{"formula": "PtIrSi2", "sg": "Pmn21, no. 31", "xc": "GGA-PBEsol", "volume of the conventional unit cell (8 atoms) [Å³]": 115.4}
{"formula": "PdCu2Zn2", "sg": "R-3m", "xc": "PET-OMat-S (machine-learned potential)", "volume of the conventional unit cell (hexagonal axes) [Å³]": 201.7, "number of atoms in the cell": 15, "volume per atom [Å³]": 13.45}
{"formula": "Ba12PdPt5", "sg": "C2/m, no. 12", "xc": "r2SCAN+rVV10", "volume of the conventional unit cell (36 atoms) [Å³]": 1603}
{"formula": "HfSnGe2O8", "sg": "Cmmm, no. 65", "xc": "PET-MAD-S 1.6 (machine-learned potential)", "volume of the conventional unit cell (Z = 2) [Å³]": 259.2, "volume per atom [Å³]": 10.80}
{"formula": "Ba2CdZnO2S2", "sg": "P3m1, no. 156", "xc": "HSE", "volume of the conventional unit cell [Å³]": 182.2, "number of atoms in the cell": 8}
{"formula": "PdGe", "sg": "P213, no. 198", "xc": "PET-OMAD-S (machine-learned potential)", "volume of the conventional unit cell [Å³]": 122.3, "number of atoms in the cell": 8}
{"formula": "Ta4ReWMnCu", "sg": "Pmm2, no. 25", "xc": "HSE", "volume of the conventional unit cell [Å³]": 375.1, "number of atoms in the cell": 24, "volume per atom [Å³]": 15.63}
{"formula": "K2PbPBr", "sg": "Cmmm, no. 65", "xc": "r²SCAN", "volume of the conventional unit cell (Z = 2) [Å³]": 355.9}
{"formula": "HfS2", "sg": "I41/amd, no. 141", "xc": "r2SCAN+rVV10", "volume of the conventional unit cell [Å³]": 276.4, "number of atoms in the cell": 12, "volume per atom [Å³]": 23.03}
{"formula": "RbLiHPO3", "sg": "C2, no. 5", "xc": "r2SCAN+rVV10", "volume of the conventional unit cell (28 atoms) [Å³]": 377.4}
{"formula": "MnNb4Te8", "sg": "P63/mmc", "xc": "r2SCAN+rVV10", "volume of the conventional unit cell (Z = 2) [Å³]": 666.9, "volume per atom [Å³]": 25.65}
{"formula": "wurtzite AlN", "sg": "P63mc", "xc": "GGA-PBEsol", "volume of the conventional unit cell [Å³]": 41.82, "number of formula units Z": 2}
{"formula": "Nb3TaRu4", "sg": "P4/mmm, no. 123", "xc": "r²SCAN", "volume of the conventional unit cell [Å³]": 126.9, "number of formula units Z": 1}
{"formula": "MgTi2N3", "sg": "P-3m1, no. 164", "xc": "r²SCAN", "volume of the conventional unit cell (6 atoms) [Å³]": 57.90, "volume per atom [Å³]": 9.650}
{"formula": "LiSr2CuO4", "sg": "P4/mmm, no. 123", "xc": "optB88-vdW", "volume of the conventional unit cell [Å³]": 107.5, "number of atoms in the cell": 8}
{"formula": "HfZrTiMnAl3", "sg": "P3m1, no. 156", "xc": "r²SCAN", "remark": "doubtful", "volume of the conventional unit cell [Å³]": 122.3, "number of formula units Z": 1, "volume per atom [Å³]": 17.47}
{"formula": "La2InFeO6", "sg": "R-3", "xc": "MACE-MPA-0 (machine-learned potential)", "volume of the conventional unit cell (hexagonal axes, 30 atoms) [Å³]": 401.0, "volume per atom [Å³]": 13.37}
{"formula": "ordered GeSe0.5Te0.5", "sg": "R-3m, no. 166", "xc": "GGA-PBEsol", "volume of the conventional unit cell (hexagonal axes) [Å³]": 282.9, "number of atoms in the cell": 12, "volume per atom [Å³]": 23.58}
{"formula": "rock-salt EuSe", "xc": "BEEF-vdW", "volume of the conventional unit cell (Z = 4) [Å³]": 240.4, "volume per atom [Å³]": 30.05}
{"formula": "Mn2FeSn3", "sg": "Cmmm", "xc": "r²SCAN", "volume of the conventional unit cell [Å³]": 232.1, "number of formula units Z": 2, "volume per atom [Å³]": 19.34}
{"formula": "Cs2KInCl4", "sg": "Cm, no. 8", "xc": "SevenNet-0 (machine-learned potential)", "volume of the conventional unit cell [Å³]": 626.8, "number of formula units Z": 2}
{"formula": "B1 HfC", "xc": "r²SCAN", "volume of the conventional unit cell (Z = 4) [Å³]": 99.51}
{"formula": "Zn3Hg3S3TeSe2", "sg": "P31m, no. 157", "xc": "AM05", "volume of the conventional unit cell (12 atoms) [Å³]": 296.9, "volume per atom [Å³]": 24.74}
{"formula": "Cu2HgSnSe2Te2", "sg": "Fmm2, no. 42", "xc": "r2SCAN+rVV10", "volume of the conventional unit cell (32 atoms) [Å³]": 862.8}
{"formula": "LiCaP", "sg": "Pnma, no. 62", "xc": "GGA-PBE", "volume of the conventional unit cell (12 atoms) [Å³]": 229.6}
{"formula": "Mg2NiN2", "sg": "C2/m, no. 12", "xc": "r²SCAN", "volume of the conventional unit cell (Z = 4) [Å³]": 240.2}
{"formula": "Bi2In2Se3Te3", "sg": "R3m", "xc": "r2SCAN+rVV10", "volume of the conventional unit cell (hexagonal axes) [Å³]": 906.4, "number of formula units Z": 3}
{"formula": "LiScSe2", "sg": "R-3m, no. 166", "xc": "GGA-PBEsol", "volume of the conventional unit cell (hexagonal axes) [Å³]": 238.6, "number of formula units Z": 3, "volume per atom [Å³]": 19.89}
{"formula": "LiPb2YTe4", "sg": "P2/m, no. 10", "xc": "r2SCAN+rVV10", "volume of the conventional unit cell (8 atoms) [Å³]": 251.4, "volume per atom [Å³]": 31.43}
{"formula": "LaZn3Si", "sg": "Fmm2", "xc": "GGA-PBEsol", "volume of the conventional unit cell [Å³]": 363.7, "number of atoms in the cell": 20, "volume per atom [Å³]": 18.18}
{"formula": "LiVP2Se6", "sg": "C2, no. 5", "xc": "r2SCAN+rVV10", "volume of the conventional unit cell (20 atoms) [Å³]": 455.2}
{"formula": "cotunnite-type MnF2", "xc": "MACE-MPA-0 (machine-learned potential)", "remark": "not the ground state", "volume of the conventional unit cell (Z = 4) [Å³]": 142.9}